Simulation summary

According to r2SCAN+rVV10, MgGa2SnN4 [Pmn21] (remark: the crystal is unstable) has an energy released on reaction with solid magnesium of 1.36 eV per Mg atom.

According to DFT-r2SCAN, KBa3N [P63/mmc] (remark: the crystal is unstable) has an energy released on reaction with solid magnesium of 0.43 eV per Mg atom.

At the DFT-r2SCAN level, Nd2PtAl3 [R-3m] (remark: the crystal is unstable) shows an energy released on reaction with solid magnesium of 0.70 eV per Mg atom.